ScHfFeCo (space group F-43m) by r2SCAN meta-GGA => perceptual lightness L* 75, a* 4, CIE b* 0.00, C* (CIELAB color) 4
RhPtSb (space group F-43m) by r2SCAN meta-GGA => perceptual lightness L* 72, a* 7, CIE b* 7, C* (CIELAB color) 10
TiRh5As (space group P4/mmm) by r2SCAN meta-GGA => perceptual lightness L* 81, a* -2, CIE b* -7, C* (CIELAB color) 7
orthorhombic Cu4TiZn (space group Pmmm) by r2SCAN meta-GGA => perceptual lightness L* 82, a* 0.00, CIE b* 10, C* (CIELAB color) 10
Pd6Zn5 (space group Immm) by r2SCAN meta-GGA => perceptual lightness L* 79, a* 3, CIE b* 2, C* (CIELAB color) 4
rhombohedral Cu3S3Sr (space group R-3) by r2SCAN meta-GGA => perceptual lightness L* 45, a* 1, CIE b* -9, C* (CIELAB color) 10
orthorhombic CW2 by r2SCAN meta-GGA => perceptual lightness L* 77, a* 5, CIE b* -1, C* (CIELAB color) 5
monoclinic Ca5Mg6 (space group C2/m) by r2SCAN meta-GGA => perceptual lightness L* 89, a* 0.00, CIE b* 5, C* (CIELAB color) 5
tetragonal MgPd2Y2 (space group P4/mbm) by r2SCAN meta-GGA => perceptual lightness L* 78, a* 0.00, CIE b* 6, C* (CIELAB color) 6
tetragonal Bi3Pd4 (space group I4/mmm) by r2SCAN meta-GGA => perceptual lightness L* 82, a* 2, CIE b* 8, C* (CIELAB color) 9
orthorhombic AsBa3Bi (space group Cmmm) by r2SCAN+rVV10 => perceptual lightness L* 65, a* -1, CIE b* -5, C* (CIELAB color) 5
tetragonal In4Rh5Ti (space group P4/mmm) by r2SCAN meta-GGA => perceptual lightness L* 74, a* 2, CIE b* 2, C* (CIELAB color) 3
hexagonal MnP2Sc6 (space group P-62m) by r2SCAN meta-GGA => perceptual lightness L* 71, a* 3, CIE b* 10, C* (CIELAB color) 10
monoclinic GaIrZr2 (space group P21/m) by r2SCAN meta-GGA => perceptual lightness L* 76, a* 1, CIE b* 4, C* (CIELAB color) 4
tetragonal Cu4Ge3SiY2 (space group P-4m2) by r2SCAN meta-GGA => perceptual lightness L* 77, a* 0.00, CIE b* -2, C* (CIELAB color) 2
orthorhombic RuSbTi (space group Pnma) by r2SCAN meta-GGA => perceptual lightness L* 78, a* -1, CIE b* 1, C* (CIELAB color) 2
hexagonal CoSnZr (space group P-62m) by r2SCAN meta-GGA => perceptual lightness L* 79, a* 0.00, CIE b* 2, C* (CIELAB color) 2
orthorhombic BaGe2Ru2 (space group Fddd) by r2SCAN meta-GGA => perceptual lightness L* 75, a* -6, CIE b* 6, C* (CIELAB color) 8
Ba2HfIrO6 (space group Fm-3m) by r2SCAN meta-GGA => perceptual lightness L* 46, a* -3, CIE b* -5, C* (CIELAB color) 6
cubic CoGeMnRu (space group F-43m) by r2SCAN meta-GGA => perceptual lightness L* 77, a* 1, CIE b* -1, C* (CIELAB color) 1
Y3Pd4Zn2 (space group C2/m) by r2SCAN meta-GGA => perceptual lightness L* 77, a* 7, CIE b* 5, C* (CIELAB color) 9
hexagonal ScSrZn4 (space group P6/mmm) by r2SCAN meta-GGA => perceptual lightness L* 75, a* 4, CIE b* 1, C* (CIELAB color) 5
Ba3Mg9Ag2 (space group Immm) by r2SCAN meta-GGA => perceptual lightness L* 85, a* 3, CIE b* 3, C* (CIELAB color) 4
tetragonal AlCa2Ge2 (space group P4/mbm) by r2SCAN meta-GGA => perceptual lightness L* 75, a* 0.00, CIE b* 0.00, C* (CIELAB color) 0.00